{"formula": "O4Rb2TbY", "sg": "P-3m1, No. 164", "case": "magnesium replacing yttrium, defect formation energy minimized over growth conditions", "xc": "r2SCAN with HSE06 band edges", "E_form at the VBM (q = +1) [eV]": 1.35, "E_form at the VBM (q = 0) [eV]": 1.82, "E_form at the VBM (q = -1) [eV]": 3.16}
{"formula": "alpha-quartz O2Si", "sg": "P3_221, No. 154", "case": "chromium replacing silicon, defect formation energy minimized over growth conditions", "xc": "r2SCAN with HSE06 band edges", "E_form at the VBM (q = +2) [eV]": -1.33, "E_form at the VBM (q = +1) [eV]": -0.73, "E_form at the VBM (q = 0) [eV]": 1.38, "E_form at the VBM (q = -1) [eV]": 6.44, "E_form at the VBM (q = -2) [eV]": 13.97}
{"formula": "Bi6O12W", "sg": "R-3, No. 148", "case": "bismuth self-interstitial, defect formation energy minimized over growth conditions", "xc": "r2SCAN+rVV10 with HSE06 band edges", "E_form at the VBM (q = +3) [eV]": -2.11, "E_form at the VBM (q = +1) [eV]": 1.78, "E_form at the VBM (q = 0) [eV]": 4.82, "E_form at the VBM (q = -1) [eV]": 6.37}
{"formula": "MgCdSi2P4", "sg": "I-4", "case": "Mg vacancy, in the growth that favours it most", "xc": "r2SCAN with HSE06 band edges", "E_form at the VBM (q = -1) [eV]": 3.32, "E_form at the VBM (q = -2) [eV]": 4.24}
{"formula": "SrAl2S4", "sg": "Fddd", "case": "interstitial H, in the growth that favours it most", "xc": "r2SCAN with HSE06 band edges", "E_form at the VBM (q = +1) [eV]": -0.29, "E_form at the VBM (q = 0) [eV]": 2.85, "E_form at the VBM (q = -1) [eV]": 4.53}
{"formula": "LaSbSrTe", "sg": "R3m, No. 160", "case": "lithium replacing strontium, defect formation energy minimized over growth conditions", "xc": "r2SCAN+rVV10 with HSE06 band edges", "E_form at the VBM (q = 0) [eV]": 1.29, "E_form at the VBM (q = -1) [eV]": 1.32}
{"formula": "CdGaSbSe", "sg": "R3m, No. 160", "case": "gallium vacancy, defect formation energy minimized over growth conditions", "xc": "r2SCAN+rVV10 with HSE06 band edges", "remark": "further charges may be stable", "E_form at the VBM (q = +1) [eV]": 2.69, "E_form at the VBM (q = -2) [eV]": 3.13, "E_form at the VBM (q = -3) [eV]": 4.12}
{"formula": "Ge4SeS3", "sg": "P-1", "case": "Se on Ge's site, site 2i at 0.24 0.86 0.37, in the growth that favours it most", "xc": "r2SCAN+rVV10 with HSE06 band edges", "remark": "further charges may be stable", "E_form at the VBM (q = +2) [eV]": 2.08, "E_form at the VBM (q = +1) [eV]": 2.17, "E_form at the VBM (q = 0) [eV]": 2.05, "E_form at the VBM (q = -2) [eV]": 3.61}
{"formula": "MoO7TeZn2", "sg": "P2_1, No. 4", "case": "tellurium-on-zinc antisite defect, 2a site (0.02, 0, 0.26), most favorable growth conditions for the defect", "xc": "r2SCAN with HSE06 band edges", "remark": "further charges may be stable", "E_form at the VBM (q = -2) [eV]": 9.56}
{"formula": "Br3Cu3P4S3", "sg": "Pnma, No. 62", "case": "oxygen replacing bromine, Wyckoff position 8d at (0.2, 0.05, 0.84), chemical potentials set by the host's decomposition phases", "xc": "r2SCAN with HSE06 band edges", "E_form at the VBM (q = +1) [eV]": 2.64, "E_form at the VBM (q = 0) [eV]": 2.98, "E_form at the VBM (q = -1) [eV]": 4.25}
{"formula": "Ag2CdGeS4", "sg": "Pmn2_1, No. 31", "case": "cadmium vacancy, defect formation energy minimized over growth conditions", "xc": "r2SCAN with HSE06 band edges", "E_form at the VBM (q = 0) [eV]": 1.51, "E_form at the VBM (q = -2) [eV]": 2.77}
{"formula": "PtS2", "sg": "R-3m, No. 166", "case": "bromine replacing sulfur, defect formation energy minimized over growth conditions", "xc": "r2SCAN+rVV10 with HSE06 band edges", "E_form at the VBM (q = +1) [eV]": 0.68, "E_form at the VBM (q = 0) [eV]": 1.84, "E_form at the VBM (q = -1) [eV]": 3.52, "E_form at the VBM (q = -2) [eV]": 5.55, "E_form at the VBM (q = -3) [eV]": 7.90}
{"formula": "Ag3AuSSe", "sg": "I2_13, No. 199", "case": "strontium replacing silver, 12b position, fractional coordinates 0.86, 0, 0.25, optimal growth conditions for forming the defect", "xc": "r2SCAN with HSE06 band edges", "E_form at the VBM (q = +1) [eV]": 0.41, "E_form at the VBM (q = 0) [eV]": 1.41}
{"formula": "ferroelectric LiNbO3", "sg": "R3c", "case": "Ti on Li's site, in the growth that favours it most", "xc": "r2SCAN with HSE06 band edges", "remark": "further charges may be stable", "E_form at the VBM (q = +3) [eV]": -11.27, "E_form at the VBM (q = +2) [eV]": -7.36}
{"formula": "I7Nb3Te", "sg": "P3m1, No. 156", "case": "oxygen replacing iodine, 3d (0.83, 0.17, 0.74), μ_i fixed by equilibrium with the decomposition products", "xc": "r2SCAN+rVV10 with HSE06 band edges", "E_form at the VBM (q = +1) [eV]": 0.94, "E_form at the VBM (q = 0) [eV]": 1.34, "E_form at the VBM (q = -1) [eV]": 2.35}
{"formula": "P2Pd", "sg": "C2/c, No. 15", "case": "carbon replacing phosphorus, defect formation energy minimized over growth conditions", "xc": "r2SCAN with HSE06 band edges", "E_form at the VBM (q = 0) [eV]": 3.06, "E_form at the VBM (q = -1) [eV]": 3.08}
{"formula": "GeS4Si", "sg": "I-4, No. 82", "case": "fluorine replacing sulfur, defect formation energy minimized over growth conditions", "xc": "r2SCAN with HSE06 band edges", "E_form at the VBM (q = +1) [eV]": -0.48, "E_form at the VBM (q = 0) [eV]": 1.26, "E_form at the VBM (q = -1) [eV]": 3.36}
{"formula": "BeLiN", "sg": "P2_1/c, No. 14", "case": "copper replacing beryllium, defect formation energy minimized over growth conditions", "xc": "r2SCAN with HSE06 band edges", "E_form at the VBM (q = +1) [eV]": 1.59, "E_form at the VBM (q = 0) [eV]": 2.40, "E_form at the VBM (q = -1) [eV]": 4.54}
{"formula": "AgCuHgS4Si", "sg": "I-4, No. 82", "case": "mercury-on-silver antisite defect, defect formation energy minimized over growth conditions", "xc": "r2SCAN with HSE06 band edges", "E_form at the VBM (q = +1) [eV]": -0.60, "E_form at the VBM (q = 0) [eV]": 0.84, "E_form at the VBM (q = -1) [eV]": 2.62}
{"formula": "HgS3Zn2", "sg": "Fdd2, No. 43", "case": "hydrogen at an interstitial site, defect formation energy minimized over growth conditions", "xc": "r2SCAN with HSE06 band edges", "remark": "further charges may be stable", "E_form at the VBM (q = +1) [eV]": 0.12, "E_form at the VBM (q = -1) [eV]": 4.25}
{"formula": "B9MgN", "sg": "R-3m, No. 166", "case": "hydrogen at an interstitial site, defect formation energy minimized over growth conditions", "xc": "r2SCAN with HSE06 band edges", "remark": "further charges may be stable", "E_form at the VBM (q = -1) [eV]": 4.18}
{"formula": "BaN2Si", "sg": "Cmce, No. 64", "case": "iron replacing silicon, defect formation energy minimized over growth conditions", "xc": "r2SCAN with HSE06 band edges", "E_form at the VBM (q = -4) [eV]": 14.58}
{"formula": "pyrochlore Lu2O7Sn2", "case": "fluorine replacing oxygen, Wyckoff site 48f, x = 0.41, y = 0.12, z = 0.12, optimal growth conditions for forming this defect", "xc": "r2SCAN with HSE06 band edges", "E_form at the VBM (q = +1) [eV]": -2.21, "E_form at the VBM (q = -1) [eV]": 5.33}
{"formula": "CuZn3InS5", "sg": "P1", "case": "In vacancy, site 1a at 0.5 0.06 0.8, in the growth that favours it most", "xc": "r2SCAN with HSE06 band edges", "remark": "further charges may be stable", "E_form at the VBM (q = +1) [eV]": 2.40, "E_form at the VBM (q = 0) [eV]": 3.19, "E_form at the VBM (q = -1) [eV]": 3.46, "E_form at the VBM (q = -2) [eV]": 3.94, "E_form at the VBM (q = -3) [eV]": 5.63}